Computed values

Within HSE06 with spin–orbit coupling, n-type carriers in beta-zinc tetraborate is found to have a Seebeck coefficient at 900 K (doping 1e+18 per cm³) of -591 μV/K, a Seebeck coefficient at 900 K (doping 1e+19 per cm³) of -394 μV/K, a Seebeck coefficient at 900 K (doping 1e+20 per cm³) of -207 μV/K and a Seebeck coefficient at 900 K (doping 1e+21 per cm³) of -85 μV/K.
Within r2SCAN with spin–orbit coupling, n-type carriers in PrBi2O4Cl [P4/mmm, no. 123] is found to have a Seebeck coefficient at 900 K (doping 1e+18 per cm³) of -505 μV/K, a Seebeck coefficient at 900 K (doping 1e+19 per cm³) of -310 μV/K and a Seebeck coefficient at 900 K (doping 1e+20 per cm³) of -135 μV/K.
Within HSE06 with spin–orbit coupling, p-type carriers in CuPS3 [P42/mnm, no. 136] is found to have a Seebeck coefficient at 900 K (doping 1e+18 per cm³) of 794 μV/K, a Seebeck coefficient at 900 K (doping 1e+19 per cm³) of 596 μV/K, a Seebeck coefficient at 900 K (doping 1e+20 per cm³) of 398 μV/K and a Seebeck coefficient at 900 K (doping 1e+21 per cm³) of 206 μV/K.
P-type carriers in 6H-zinc sulfide was studied in r2SCAN with spin–orbit coupling, where its Seebeck coefficient at 900 K (doping 1e+18 per cm³) equals 725 μV/K, its Seebeck coefficient at 900 K (doping 1e+19 per cm³) equals 527 μV/K and its Seebeck coefficient at 900 K (doping 1e+20 per cm³) equals 331 μV/K.
Within r2SCAN with spin–orbit coupling, p-type carriers in GaH2P3O10·2H2O [P2/c, no. 13] (remark: The holes are so heavy that they may hop rather than move in bands, which the calculation assumes) is found to have a Seebeck coefficient at 900 K (doping 1e+18 per cm³) of 799 μV/K, a Seebeck coefficient at 900 K (doping 1e+19 per cm³) of 601 μV/K, a Seebeck coefficient at 900 K (doping 1e+20 per cm³) of 403 μV/K and a Seebeck coefficient at 900 K (doping 1e+21 per cm³) of 205 μV/K.
Electrons in YCo(CN)6 [P63/mmc] was studied in r2SCAN with spin–orbit coupling, where its Seebeck coefficient at 900 K (doping 1e+18 per cm³) equals -781 μV/K, its Seebeck coefficient at 900 K (doping 1e+19 per cm³) equals -582 μV/K, its Seebeck coefficient at 900 K (doping 1e+20 per cm³) equals -386 μV/K and its Seebeck coefficient at 900 K (doping 1e+21 per cm³) equals -204 μV/K.
Holes in BiInO3 [Pna21] was studied in r2SCAN with spin–orbit coupling, where its Seebeck coefficient at 900 K (doping 1e+18 per cm³) equals 840 μV/K, its Seebeck coefficient at 900 K (doping 1e+19 per cm³) equals 642 μV/K, its Seebeck coefficient at 900 K (doping 1e+20 per cm³) equals 443 μV/K and its Seebeck coefficient at 900 K (doping 1e+21 per cm³) equals 243 μV/K.
N-type carriers in Ge3Te2Se [P3m1, no. 156] was studied in HSE06 with spin–orbit coupling, where its Seebeck coefficient at 900 K (doping 1e+18 per cm³) equals -211 μV/K, its Seebeck coefficient at 900 K (doping 1e+19 per cm³) equals -388 μV/K, its Seebeck coefficient at 900 K (doping 1e+20 per cm³) equals -245 μV/K and its Seebeck coefficient at 900 K (doping 1e+21 per cm³) equals -137 μV/K.
Within HSE06 with spin–orbit coupling, p-type carriers in Sr2InGaS5 [Cmc21, no. 36] is found to have a Seebeck coefficient at 900 K (doping 1e+18 per cm³) of 784 μV/K, a Seebeck coefficient at 900 K (doping 1e+19 per cm³) of 586 μV/K, a Seebeck coefficient at 900 K (doping 1e+20 per cm³) of 390 μV/K and a Seebeck coefficient at 900 K (doping 1e+21 per cm³) of 204 μV/K.
Within HSE06 with spin–orbit coupling, holes in SrBiGaO4 [Cmcm] is found to have a Seebeck coefficient at 900 K (doping 1e+18 per cm³) of 771 μV/K, a Seebeck coefficient at 900 K (doping 1e+19 per cm³) of 573 μV/K, a Seebeck coefficient at 900 K (doping 1e+20 per cm³) of 375 μV/K and a Seebeck coefficient at 900 K (doping 1e+21 per cm³) of 184 μV/K.
N-type carriers in BaAg2SnS4 [I222, no. 23] was studied in r2SCAN with spin–orbit coupling (remark: The undoped crystal's own electrons and holes change the coefficient by 10 μV/K or more up to 10¹⁸ per cm³ at 900 K, and the second set's often at heavier doping and lower temperature too. Those values hang on the gap, and on giving electrons and holes the same relaxation time. r2SCAN usually makes a gap too narrow. HSE06 gives these bands a gap of 1.38 eV), where its Seebeck coefficient at 900 K (doping 1e+18 per cm³) equals -460 μV/K, its Seebeck coefficient at 900 K (doping 1e+19 per cm³) equals -304 μV/K and its Seebeck coefficient at 900 K (doping 1e+20 per cm³) equals -132 μV/K.
N-type carriers in CaScO(AsO4) [C2/c, no. 15] was studied in r2SCAN with spin–orbit coupling, where its Seebeck coefficient at 900 K (doping 1e+18 per cm³) equals -554 μV/K, its Seebeck coefficient at 900 K (doping 1e+19 per cm³) equals -358 μV/K and its Seebeck coefficient at 900 K (doping 1e+20 per cm³) equals -173 μV/K.
N-type carriers in TbSF [P4/nmm, no. 129] was studied in HSE06 hybrid DFT, where its Seebeck coefficient at 900 K (doping 1e+18 per cm³) equals -522 μV/K, its Seebeck coefficient at 900 K (doping 1e+19 per cm³) equals -325 μV/K and its Seebeck coefficient at 900 K (doping 1e+20 per cm³) equals -145 μV/K.
Within HSE06 with spin–orbit coupling, p-type carriers in Ba3In4O9 [R32, no. 155] is found to have a Seebeck coefficient at 900 K (doping 1e+18 per cm³) of 836 μV/K, a Seebeck coefficient at 900 K (doping 1e+19 per cm³) of 637 μV/K, a Seebeck coefficient at 900 K (doping 1e+20 per cm³) of 439 μV/K and a Seebeck coefficient at 900 K (doping 1e+21 per cm³) of 240 μV/K.
P-type carriers in BaP3 [C2/m, no. 12] was studied in HSE06 with spin–orbit coupling, where its Seebeck coefficient at 900 K (doping 1e+18 per cm³) equals 679 μV/K, its Seebeck coefficient at 900 K (doping 1e+19 per cm³) equals 553 μV/K, its Seebeck coefficient at 900 K (doping 1e+20 per cm³) equals 357 μV/K and its Seebeck coefficient at 900 K (doping 1e+21 per cm³) equals 170 μV/K.
Within r2SCAN with spin–orbit coupling, holes in CaGaN [P4/nmm] (remark: The undoped crystal's own electrons and holes change the coefficient by 10 μV/K or more up to 10²¹ per cm³ at 300 K, up to 10²¹ at 600 K and up to 10²¹ at 900 K, and the second set's often at heavier doping and lower temperature too. Those values, of which some even have their sign reversed, hang on the overlap, and on giving electrons and holes the same relaxation time. r2SCAN can close a real gap. HSE06 gives these bands no gap) is found to have a Seebeck coefficient at 900 K (doping 1e+18 per cm³) of -17 μV/K, a Seebeck coefficient at 900 K (doping 1e+19 per cm³) of -17 μV/K, a Seebeck coefficient at 900 K (doping 1e+20 per cm³) of -17 μV/K and a Seebeck coefficient at 900 K (doping 1e+21 per cm³) of -18 μV/K.
Within r2SCAN with spin–orbit coupling, n-type carriers in Ba2SrO3 [P-3m1, no. 164] is found to have a Seebeck coefficient at 900 K (doping 1e+18 per cm³) of -661 μV/K, a Seebeck coefficient at 900 K (doping 1e+19 per cm³) of -463 μV/K, a Seebeck coefficient at 900 K (doping 1e+20 per cm³) of -269 μV/K and a Seebeck coefficient at 900 K (doping 1e+21 per cm³) of -101 μV/K.
N-type carriers in calcium ferrite-type magnesium aluminate was studied in r2SCAN with spin–orbit coupling, where its Seebeck coefficient at 900 K (doping 1e+18 per cm³) equals -517 μV/K, its Seebeck coefficient at 900 K (doping 1e+19 per cm³) equals -321 μV/K and its Seebeck coefficient at 900 K (doping 1e+20 per cm³) equals -142 μV/K.
Within HSE06 with spin–orbit coupling, p-type carriers in W3MoSe6S2 [P3m1, no. 156] is found to have a Seebeck coefficient at 900 K (doping 1e+18 per cm³) of 266 μV/K, a Seebeck coefficient at 900 K (doping 1e+19 per cm³) of 405 μV/K, a Seebeck coefficient at 900 K (doping 1e+20 per cm³) of 222 μV/K and a Seebeck coefficient at 900 K (doping 1e+21 per cm³) of 84 μV/K.
P-type carriers in K2CaV2O7 [P-1, no. 2] was studied in r2SCAN with spin–orbit coupling (remark: The holes are so heavy that they may hop rather than move in bands, which the calculation assumes), where its Seebeck coefficient at 900 K (doping 1e+18 per cm³) equals 798 μV/K, its Seebeck coefficient at 900 K (doping 1e+19 per cm³) equals 600 μV/K, its Seebeck coefficient at 900 K (doping 1e+20 per cm³) equals 402 μV/K and its Seebeck coefficient at 900 K (doping 1e+21 per cm³) equals 202 μV/K.
P-type carriers in lithium arsenide (Li3As) [P63/mmc, no. 194] was studied in HSE06 with spin–orbit coupling, where its Seebeck coefficient at 900 K (doping 1e+18 per cm³) equals 632 μV/K, its Seebeck coefficient at 900 K (doping 1e+19 per cm³) equals 455 μV/K, its Seebeck coefficient at 900 K (doping 1e+20 per cm³) equals 268 μV/K and its Seebeck coefficient at 900 K (doping 1e+21 per cm³) equals 118 μV/K.
Within HSE06 with spin–orbit coupling, p-type carriers in antimony phosphate (SbPO4) [P21/m, no. 11] is found to have a Seebeck coefficient at 900 K (doping 1e+18 per cm³) of 725 μV/K, a Seebeck coefficient at 900 K (doping 1e+19 per cm³) of 527 μV/K, a Seebeck coefficient at 900 K (doping 1e+20 per cm³) of 332 μV/K and a Seebeck coefficient at 900 K (doping 1e+21 per cm³) of 161 μV/K.
N-type carriers in LaBiOSe2 [P4/nmm, no. 129] was studied in HSE06 with spin–orbit coupling, where its Seebeck coefficient at 900 K (doping 1e+18 per cm³) equals -108 μV/K, its Seebeck coefficient at 900 K (doping 1e+19 per cm³) equals -225 μV/K and its Seebeck coefficient at 900 K (doping 1e+20 per cm³) equals -160 μV/K.
Within HSE06 with spin–orbit coupling, p-type carriers in α-lithium aluminum hydride is found to have a Seebeck coefficient at 900 K (doping 1e+18 per cm³) of 700 μV/K, a Seebeck coefficient at 900 K (doping 1e+19 per cm³) of 502 μV/K, a Seebeck coefficient at 900 K (doping 1e+20 per cm³) of 305 μV/K and a Seebeck coefficient at 900 K (doping 1e+21 per cm³) of 124 μV/K.